SnAg2Ca2 (P4/mbm) was studied in r²SCAN, where its electronic density of states at the Fermi level N(EF) equals 0.38 per eV per atom. Electrons as charge carriers in BiCa4AsO (I4mm) was studied in HSE06 with spin–orbit coupling, where its largest ratio of power factor to scattering time at 300 K with a thermopower of at least 100 μV/K in magnitude equals 2.8 ×10¹⁰ W/(m K² s), its largest ratio of power factor to scattering time at 600 K with a thermopower of at least 100 μV/K in magnitude equals 9.0 ×10¹⁰ W/(m K² s) and its largest ratio of power factor to scattering time at 900 K with a thermopower of at least 100 μV/K in magnitude equals 25 ×10¹⁰ W/(m K² s). Within r2SCAN+rVV10, Ag4PbMg13In2Te20 (I-4) is found to have a decomposition energy (negative if stable) of 42 meV atom⁻¹ and an atomization energy per atom of 3.09 eV atom⁻¹. Within r²SCAN, Al6IrRh5 (Cmmm) is found to have a C11 of 381 GPa, a C12 of 130 GPa, a C13 of 152 GPa, a C22 of 381 GPa, a C23 of 152 GPa and a C33 of 357 GPa. Within r²SCAN, AuPt6Ni (P4/mmm) is found to have a magnetization M of 0.00 Bohr magnetons per atom. CdTmCsTe3 (Cmcm) was studied in AM05 (remark: 4f levels left out), where its theoretical Eg (direct) equals 1.47 eV. Experiment gives CdTmCsTe3 (Cmcm) a band gap of 2.01 eV (orthorhombic). Within HSE06 on a learned potential's paths, V_Cu migration in chalcopyrite CuBS2 (ion charge: 1, path: the easiest) is found to have a migration energy of 0.78 eV. Within a dielectric-dependent hybrid with spin–orbit coupling, the LaIn0.5Ga0.5O3/LaGaO3 interface, pseudomorphic on SrTiO3(001) (remark: this method failed a lab check: barrier for electrons) is found to have an electron barrier from LaIn0.5Ga0.5O3 into LaGaO3 of 0.188 eV. Within r²SCAN, ScMg4Zr (Pmmm) is found to have an electronic density of states at the Fermi level N(EF) of 0.87 per eV per atom. Within HSE06, Ba4Ge2Te5Se3 (P1) is found to have a theoretical Eg (direct) of 1.52 eV and a theoretical Eg (with SOC) of 1.38 eV. Cd2BaP2 (P-3m1) (at a temperature of 300 K) was studied in r2SCAN+rVV10, where its 50% thermal conductivity accumulation frequency at 100 nm grain size equals 65 cm-1 and its 90% thermal conductivity accumulation frequency at 100 nm grain size equals 114 cm-1. Ga2Ba5Ge (I4/mcm) was studied in r²SCAN, where its electric field gradient Vzz at Ga equals -6.21 ×10²¹ V/m², its gallium electric field gradient (EFG) asymmetry parameter equals 0.14, its modulus of the gallium nuclear quadrupole coupling e²Qq/h equals 25.7 MHz, its maximum gallium nuclear quadrupole resonance (NQR) frequency equals 12.9 MHz, its electric field gradient Vzz at Ge equals 2.74 ×10²¹ V/m² and its germanium electric field gradient (EFG) asymmetry parameter equals 0.00.